| compound | space group | case | functional | remark | result |
|---|---|---|---|---|---|
| Cd3ZnO4 | P-43m | - | r2SCAN meta-GGA | - | frequency of the lowest Γ-point optical mode (negative values denote imaginary frequencies) 74.99 1/cm |
| O7TiV2 | P1, triclinic | - | r²SCAN+U | without LO-TO splitting | maximum zone-center phonon frequency (no LO-TO splitting) 1073 1/cm |
| Mg3ZrPd4 | P4/mmm | - | r2SCAN meta-GGA | - | cell volume per atom 16 Å^3/atom |
| CrMn4Se8 | R-3m, rhombohedral | - | r2SCAN meta-GGA | - | product of resistivity and electron mean free path along the least favourable axis 38.8 ×10⁻¹⁶ Ω m²; spin polarization of the current 100 % |
| Cd5HgS3Se2Te | Cm, monoclinic | -0.8% (001) biaxial strain | GW (G₀W₀@r²SCAN) | - | computed band gap 1.1 eV |
| Fe2LaO5Ra | Pmm2, orthorhombic | - | r2SCAN meta-GGA | - | MCIA on the iron (001) substrate for mismatch up to 2% 33 Å²; ε_misfit on Fe(001) (best simple lattice match) 0.5 % |
| C2SiTi | P6_3mc, hexagonal | - | DFT-LDA | - | cell volume per atom 11 Å^3/atom |
| B2BaO6Zr | R-3c, rhombohedral | (01-12) surface plane, O-terminated, with half a layer of Ba and B beneath, from the bulk band edges | HSE06 hybrid DFT | - | surface ionisation energy 7.2 eV |
| ordered W0.25Mo0.75B | Amm2, orthorhombic | - | r2SCAN meta-GGA | - | average interband ε₂ between 800 and 2500 nm 37 |
| SrTi11O20 | P-1 | - | r²SCAN+U | - | stiffness coefficient c44 82.3 GPa; stiffness coefficient c55 91.6 GPa; stiffness coefficient c66 77.2 GPa; stiffness coefficient c14 0.7 GPa; stiffness coefficient c15 -8.6 GPa; stiffness coefficient c16 -5.1 GPa |
| Hf2PtV | P4/mmm, tetragonal | - | r2SCAN meta-GGA | - | magnitude of e²qQ/h at the V site 4.24 MHz; maximum vanadium nuclear quadrupole resonance (NQR) frequency 0.909 MHz |
| InSc4Zr4 | I4/mmm, tetragonal | face: (0 0 1) | a learned potential, on slabs that it relaxed and DFT didn't | - | ⟨γ⟩_Wulff (MLIP-relaxed slabs, not DFT-relaxed) 1.62 J/m²; surface area share of the dominant form in the equilibrium morphology (slabs relaxed by ML potential, not DFT) 33 %; equilibrium crystal shape (ECS) flatness (slabs relaxed by ML potential, not DFT) 1.01; elongation of the Wulff construction from slabs optimized with a machine learning interatomic potential but not with DFT 1; ECS sphericity from MLFF-relaxed slabs without DFT relaxation 0.96; relative area of the {001} form in the equilibrium morphology (slabs optimised with a machine-learning force field, not by DFT) 12 % |
| Al2CaPdPt | P4/nmm, tetragonal | - | r2SCAN meta-GGA | - | incompressibility 105 GPa |
| Rb2LiFeMo3O12 | Pnma | - | r²SCAN+U | - | hole effective mass along the c axis 3.0 mₑ; hole mass along the b-axis 29 mₑ |
| PtAlCrO6 | P42nm | at 300 K | r2SCAN meta-GGA | - | median mean free path of heat-carrying phonons 130 nm; thermal-conductivity-weighted median phonon group velocity 4.0 km/s; median lifetime of heat-carrying phonons 29 ps |
| rock-salt CTa | Fm-3m, cubic | (110) plane strained biaxially by -1.5%, remaining dimensions unchanged | PET-OMat-S (machine-learned potential) | - | frequency of the lowest Γ-point optical mode (negative values denote imaginary frequencies) 539.0 1/cm |